Simulation summary

KSr<sub>2</sub>Y<sub>2</sub>Ge<sub>2</sub>O<sub>8</sub>(AsO<sub>4</sub>) (I4<sub>1</sub>/acd) by HSE -> unit cell volume (Z = 8) 2290 Å³
SrCoZnGa<sub>2</sub> (P4/mmm) by r²SCAN -> unit cell volume 98.50 Å³, number of formula units Z 1, volume per atom 19.70 Å³
Hf<sub>3</sub>GaB<sub>3</sub>Bi<sub>2</sub> (P321) by GGA-PBEsol -> unit cell volume 311.8 Å³, number of formula units Z 2
Pb2SnTiO6 (Imm2) by GGA-PBEsol -> unit cell volume 260.8 Å³, number of formula units Z 2
TiGaAl2 (I4/mmm) by r²SCAN -> unit cell volume (Z = 2) 124.9 Å³
rock-salt RbBr (Fm-3m) by GGA-PBE -> unit cell volume 345.7 Å³, number of atoms in the cell 8
A15 Mo3Si (Pm-3n) by PET-OMAD-S (machine-learned potential) -> unit cell volume 114.8 Å³, number of atoms in the cell 8
2H-CuAlO2 (P63/mmc) by GGA-PBEsol -> unit cell volume (Z = 2) 79.41 Å³
AgBiAsI (Pmc2<sub>1</sub>) by PET-OMAD-S (machine-learned potential) (remark: doubtful: it relaxed to a cell whose proportions differ from the given one's by over 8%) -> unit cell volume 228.4 Å³, number of atoms in the cell 8, volume per atom 28.55 Å³
IrPd<sub>5</sub> (C2/m) by GGA-PBEsol -> unit cell volume 173.5 Å³, number of atoms in the cell 12, volume per atom 14.46 Å³
Ba<sub>2</sub>Cd<sub>4</sub>InSi<sub>3</sub> (P-4m2) by PET-OMat-S (machine-learned potential) -> unit cell volume 259.5 Å³, number of atoms in the cell 10
Ba2FeSnO6 (No. 123) by GGA-PBEsol -> unit cell volume (Z = 1) 131.0 Å³, volume per atom 13.10 Å³
CuPt-ordered GaAs<sub>0.5</sub>P<sub>0.5</sub> (R3m) by GGA-PBEsol -> unit cell volume (hexagonal axes, 12 atoms) 256.2 Å³
Hg2SSe (P3m1) by SevenNet-l3i5 (machine-learned potential) -> unit cell volume 115.9 Å³, number of formula units Z 1
ScPd<sub>6</sub>PbGe (P-6) by r2SCAN+rVV10 -> unit cell volume 146.7 Å³, number of atoms in the cell 9
Mg2PdF6 (P-31m) by r²SCAN -> unit cell volume (9 atoms) 105.9 Å³
Ir<sub>4</sub>CuAl<sub>5</sub> (P4/mmm) by GGA-PBEsol -> unit cell volume (10 atoms) 132.6 Å³
Rb<sub>2</sub>Au<sub>3</sub>Bi (R3m) by GGA-PBE -> unit cell volume (hexagonal axes) 629.1 Å³, number of formula units Z 3
Fe<sub>2</sub>Co<sub>3</sub>Au<sub>3</sub> (Pmmm) by GGA-PBE -> unit cell volume 111.0 Å³, number of atoms in the cell 8
CsTaF<sub>6</sub> (R-3) by r²SCAN -> unit cell volume (hexagonal axes, Z = 3) 436.8 Å³, volume per atom 18.20 Å³
Pb8Sn2Se6Te3S (Pm) by GGA-PBEsol -> unit cell volume 583.0 Å³, number of atoms in the cell 20, volume per atom 29.15 Å³
Sb<sub>6</sub>STe<sub>8</sub> (Cm) by r2SCAN+D3(BJ) -> unit cell volume (Z = 2) 958.6 Å³, volume per atom 31.95 Å³
α-LiAlO<sub>2</sub> by PET-OMat-S+D3(BJ) (machine-learned potential) -> unit cell volume (hexagonal axes, 12 atoms) 95.38 Å³
ScNb3O6 (P6322) by GGA-PBE -> unit cell volume 241.4 Å³, number of atoms in the cell 20